Calculated properties

| Formula | Symmetry | Functional | Cell volume V [Å³] | Number of formula units Z | Volume per atom [Å³] |
|---|---|---|---|---|---|
| Bi2Zr3Sb | Cmcm | PET-MAD-S 1.6 (machine-learned potential) | 596.4 | 4 | 24.85 |